DFT results

With r²SCAN, we obtain for intermetallic PdAgZn14 (space group P4/mmm, no. 123) an unscreened free-carrier plasma energy ħω_p of 7.74 eV, a smallest principal value of unscreened ħω_p of 7.24 eV, a ħω of the lowest plasmon of 11.88 eV, a negative of the ratio of the real to the imaginary part of the permittivity at 633 nm of 1.4, a solar absorptance of an opaque sample of 19 % and a daylight transmission at 10 nm thickness of 18 %.

With r²SCAN+rVV10, we obtain for Y2MgP (yttrium magnesium phosphide) (space group R-3m, no. 166) an unscreened free-carrier plasma energy ħω_p of 2.79 eV, a smallest principal value of unscreened ħω_p of 1.92 eV, a ħω of the lowest plasmon of 1.65 eV, a width of the transparent window on the high-energy side of the plasmon of 0.00 eV, a solar absorptance of an opaque sample of 50 % and a daylight transmission at 10 nm thickness of 36 %.

Calculations on michenerite (BiPdTe) with r²SCAN+rVV10 yield an unscreened free-carrier plasma energy ħω_p of 3.52 eV, a ħω of the lowest plasmon of 17.22 eV, a solar absorptance of an opaque sample of 42 %, a daylight transmission at 10 nm thickness of 19 % and an average interband contribution to Im(ε) in the 800–2500 nm range of 35.

With r²SCAN, we obtain for Y3MgRh2 (space group Ibam) an unscreened free-carrier plasma energy ħω_p of 2.70 eV, a smallest principal value of unscreened ħω_p of 2.35 eV, a ħω of the lowest plasmon of 11.08 eV, a negative of the ratio of the real to the imaginary part of the permittivity at 633 nm of 0.28, a solar absorptance of an opaque sample of 44 % and a daylight transmission at 10 nm thickness of 34 %.

With r²SCAN, we obtain for YScPd2Ga2 (space group P-3m1) an unscreened free-carrier plasma energy ħω_p of 4.79 eV, a smallest principal value of unscreened ħω_p of 4.56 eV, a ħω of the lowest plasmon of 6.80 eV, a negative of the ratio of the real to the imaginary part of the permittivity at 633 nm of 0.29, a solar absorptance of an opaque sample of 41 % and a daylight transmission at 10 nm thickness of 40 %.

Calculations on Sr2Ca5Sn3N2 (strontium calcium tin nitride) (space group Cmmm, no. 65) with r²SCAN yield an unscreened free-carrier plasma energy ħω_p of 1.81 eV, a smallest principal value of unscreened ħω_p of 0.56 eV, a ħω of the lowest plasmon of 7.47 eV, a solar absorptance of an opaque sample of 62 %, a daylight transmission at 10 nm thickness of 39 % and a width of the hyperbolic region of 0.00 eV.

With r²SCAN, we obtain for intermetallic Sc4NiAl12 (space group Im-3m, no. 229) an unscreened free-carrier plasma energy ħω_p of 3.09 eV, a ħω of the lowest plasmon of 15.55 eV, a negative of the ratio of the real to the imaginary part of the permittivity at 633 nm of 0.01, a solar absorptance of an opaque sample of 39 %, a daylight transmission at 10 nm thickness of 17 % and an average interband contribution to Im(ε) in the 800–2500 nm range of 46.

With r²SCAN, we obtain for intermetallic KCo2In9 (space group P6/mmm, no. 191) an unscreened free-carrier plasma energy ħω_p of 2.55 eV, a smallest principal value of unscreened ħω_p of 2.45 eV, a ħω of the lowest plasmon of 11.70 eV, a negative of the ratio of the real to the imaginary part of the permittivity at 633 nm of 0.10, a solar absorptance of an opaque sample of 38 % and a daylight transmission at 10 nm thickness of 15 %.

Calculations on Pd5GaSi (palladium gallium silicide) (space group P4/mmm, no. 123) with r²SCAN yield an unscreened free-carrier plasma energy ħω_p of 5.21 eV, a smallest principal value of unscreened ħω_p of 5.03 eV, a negative of the ratio of the real to the imaginary part of the permittivity at 633 nm of 0.10, a solar absorptance of an opaque sample of 38 %, a daylight transmission at 10 nm thickness of 18 % and a width of the hyperbolic region of 0.00 eV.

With r²SCAN, we obtain for Ba2Au4Zn3Al (space group P-4m2) an unscreened free-carrier plasma energy ħω_p of 3.99 eV, a smallest principal value of unscreened ħω_p of 3.28 eV, a ħω of the lowest plasmon of 7.96 eV, a negative of the ratio of the real to the imaginary part of the permittivity at 633 nm of 0.63, a solar absorptance of an opaque sample of 33 % and a daylight transmission at 10 nm thickness of 25 %.

With r²SCAN, we obtain for Ta5Rh (space group Cmmm) an unscreened free-carrier plasma energy ħω_p of 5.13 eV, a smallest principal value of unscreened ħω_p of 4.01 eV, a ħω of the lowest plasmon of 22.09 eV, a negative of the ratio of the real to the imaginary part of the permittivity at 633 nm of 0.29, a solar absorptance of an opaque sample of 33 % and a daylight transmission at 10 nm thickness of 18 %.

Calculations on La2ScZrAs4 (space group P2/m) with r²SCAN yield an unscreened free-carrier plasma energy ħω_p of 3.56 eV, a smallest principal value of unscreened ħω_p of 3.48 eV, a ħω of the lowest plasmon of 0.88 eV, a width of the transparent window on the high-energy side of the plasmon of 0.03 eV, a solar absorptance of an opaque sample of 60 % and a daylight transmission at 10 nm thickness of 33 %.

Calculations on SrRu2Si2 (space group I4/mmm) with r²SCAN yield an unscreened free-carrier plasma energy ħω_p of 2.95 eV, a smallest principal value of unscreened ħω_p of 2.58 eV, a ħω of the lowest plasmon of 16.93 eV, a solar absorptance of an opaque sample of 52 %, a daylight transmission at 10 nm thickness of 37 % and a width of the hyperbolic region of 0.00 eV.

With r²SCAN, we obtain for NaHg2 (space group P6/mmm) an unscreened free-carrier plasma energy ħω_p of 6.48 eV, a smallest principal value of unscreened ħω_p of 5.89 eV, a ħω of the lowest plasmon of 2.49 eV, a width of the transparent window on the high-energy side of the plasmon of 0.32 eV, a negative of the ratio of the real to the imaginary part of the permittivity at 633 nm of 0.24 and a solar absorptance of an opaque sample of 32 %.

With r²SCAN, we obtain for HfTi2C3 (hafnium titanium carbide) (space group P-3m1, no. 164) an unscreened free-carrier plasma energy ħω_p of 3.78 eV, a ħω of the lowest plasmon of 11.06 eV, a solar absorptance of an opaque sample of 50 %, a daylight transmission at 10 nm thickness of 29 %, a width of the hyperbolic region of 0.00 eV and an average interband contribution to Im(ε) in the 800–2500 nm range of 26.

Calculations on Pd8SbAs2 (space group C2/m) with r²SCAN yield an unscreened free-carrier plasma energy ħω_p of 4.04 eV, a smallest principal value of unscreened ħω_p of 3.52 eV, a ħω of the lowest plasmon of 15.05 eV, a negative of the ratio of the real to the imaginary part of the permittivity at 633 nm of 0.32, a solar absorptance of an opaque sample of 41 % and a daylight transmission at 10 nm thickness of 30 %.

With r²SCAN, we obtain for intermetallic LaCu4Ga6 (space group P-6m2, no. 187) an unscreened free-carrier plasma energy ħω_p of 4.96 eV, a smallest principal value of unscreened ħω_p of 4.63 eV, a ħω of the lowest plasmon of 13.64 eV, a negative of the ratio of the real to the imaginary part of the permittivity at 633 nm of 0.58, a solar absorptance of an opaque sample of 28 % and a daylight transmission at 10 nm thickness of 16 %.

Calculations on intermetallic La2Pt4AgSn3 (space group P-4m2, no. 115) with r²SCAN yield an unscreened free-carrier plasma energy ħω_p of 4.06 eV, a smallest principal value of unscreened ħω_p of 2.80 eV, a ħω of the lowest plasmon of 11.59 eV, a solar absorptance of an opaque sample of 44 %, a daylight transmission at 10 nm thickness of 33 % and a width of the hyperbolic region of 0.00 eV.

With r²SCAN, we obtain for intermetallic VRh4Pt2 (space group C2/m, no. 12) an unscreened free-carrier plasma energy ħω_p of 4.06 eV, a smallest principal value of unscreened ħω_p of 3.57 eV, a negative of the ratio of the real to the imaginary part of the permittivity at 633 nm of 0.75, a solar absorptance of an opaque sample of 22 %, a daylight transmission at 10 nm thickness of 9 % and a width of the hyperbolic region of 0.00 eV.

With r²SCAN, we obtain for TbIr2B2 (terbium iridium boride) (space group Fddd, no. 70) an unscreened free-carrier plasma energy ħω_p of 4.23 eV, a smallest principal value of unscreened ħω_p of 3.60 eV, a ħω of the lowest plasmon of 17.47 eV, a solar absorptance of an opaque sample of 52 %, a daylight transmission at 10 nm thickness of 37 % and a width of the hyperbolic region of 0.00 eV.

Calculations on ZrPtAgIn (space group F-43m) with r²SCAN yield an unscreened free-carrier plasma energy ħω_p of 3.11 eV, a ħω of the lowest plasmon of 12.70 eV, an interband absorption edge of 0.77 eV, a solar absorptance of an opaque sample of 48 %, a daylight transmission at 10 nm thickness of 28 % and an average interband contribution to Im(ε) in the 800–2500 nm range of 21.

Calculations on intermetallic Ti3Pd2Al2 (space group R-3m, no. 166) with r²SCAN yield an unscreened free-carrier plasma energy ħω_p of 2.43 eV, a smallest principal value of unscreened ħω_p of 2.33 eV, a ħω of the lowest plasmon of 14.87 eV, a solar absorptance of an opaque sample of 45 %, a daylight transmission at 10 nm thickness of 25 % and a width of the hyperbolic region of 0.00 eV.

With r²SCAN, we obtain for CaRh6In5 (space group Cmmm) an unscreened free-carrier plasma energy ħω_p of 3.91 eV, a smallest principal value of unscreened ħω_p of 3.56 eV, a ħω of the lowest plasmon of 12.64 eV, a solar absorptance of an opaque sample of 46 %, a daylight transmission at 10 nm thickness of 27 % and a width of the hyperbolic region of 0.00 eV.

Calculations on Rh5Cu2GaB2 (rhodium copper gallium boride) (space group P4/mbm, no. 127) with r²SCAN yield an unscreened free-carrier plasma energy ħω_p of 4.25 eV, a smallest principal value of unscreened ħω_p of 2.92 eV, a ħω of the lowest plasmon of 15.99 eV, a negative of the ratio of the real to the imaginary part of the permittivity at 633 nm of 0.05, a solar absorptance of an opaque sample of 39 % and a daylight transmission at 10 nm thickness of 27 %.

Calculations on Y5P4Se (space group Immm, no. 71) with r²SCAN yield an unscreened free-carrier plasma energy ħω_p of 3.40 eV, a smallest principal value of unscreened ħω_p of 2.94 eV, a ħω of the lowest plasmon of 1.15 eV, a width of the transparent window on the high-energy side of the plasmon of 0.49 eV, a solar absorptance of an opaque sample of 64 % and a daylight transmission at 10 nm thickness of 48 %.

With r²SCAN, we obtain for intermetallic MgFePt2 (space group P4/mmm, no. 123) an unscreened free-carrier plasma energy ħω_p of 2.29 eV, a negative of the ratio of the real to the imaginary part of the permittivity at 633 nm of 0.02, a solar absorptance of an opaque sample of 37 %, a daylight transmission at 10 nm thickness of 13 %, a width of the hyperbolic region of 0.00 eV and an average interband contribution to Im(ε) in the 800–2500 nm range of 46.

With r²SCAN, we obtain for intermetallic LaNiCuZn2 (space group Imm2, no. 44) an unscreened free-carrier plasma energy ħω_p of 4.98 eV, a smallest principal value of unscreened ħω_p of 3.52 eV, a ħω of the lowest plasmon of 12.41 eV, a negative of the ratio of the real to the imaginary part of the permittivity at 633 nm of 0.67, a solar absorptance of an opaque sample of 29 % and a daylight transmission at 10 nm thickness of 27 %.

With r²SCAN, we obtain for intermetallic HfCoNiZn (space group F-43m, no. 216) an unscreened free-carrier plasma energy ħω_p of 3.88 eV, a ħω of the lowest plasmon of 14.93 eV, a solar absorptance of an opaque sample of 45 %, a daylight transmission at 10 nm thickness of 24 % and an average interband contribution to Im(ε) in the 800–2500 nm range of 31.

Calculations on intermetallic Mg4Pd7Ga6 (space group Im-3m, no. 229) with r²SCAN yield an unscreened free-carrier plasma energy ħω_p of 5.50 eV, a ħω of the lowest plasmon of 14.50 eV, a negative of the ratio of the real to the imaginary part of the permittivity at 633 nm of 0.94, a solar absorptance of an opaque sample of 29 %, a daylight transmission at 10 nm thickness of 30 % and an average interband contribution to Im(ε) in the 800–2500 nm range of 45.

Calculations on CaNi2Zn4 (space group I4/mmm) with r²SCAN yield an unscreened free-carrier plasma energy ħω_p of 4.57 eV, a smallest principal value of unscreened ħω_p of 3.67 eV, a ħω of the lowest plasmon of 12.65 eV, a negative of the ratio of the real to the imaginary part of the permittivity at 633 nm of 0.18, a solar absorptance of an opaque sample of 39 % and a daylight transmission at 10 nm thickness of 35 %.

With r²SCAN, we obtain for Ca3Rh4P4 (space group Immm) an unscreened free-carrier plasma energy ħω_p of 2.90 eV, a smallest principal value of unscreened ħω_p of 2.39 eV, a ħω of the lowest plasmon of 17.91 eV, a negative of the ratio of the real to the imaginary part of the permittivity at 633 nm of 0.13, a solar absorptance of an opaque sample of 47 % and a daylight transmission at 10 nm thickness of 34 %.

Calculations on intermetallic YSc2Al9 (space group P4/mmm, no. 123) with r²SCAN yield an unscreened free-carrier plasma energy ħω_p of 5.73 eV, a smallest principal value of unscreened ħω_p of 5.64 eV, a ħω of the lowest plasmon of 15.34 eV, a solar absorptance of an opaque sample of 40 %, a daylight transmission at 10 nm thickness of 12 % and a width of the hyperbolic region of 0.00 eV.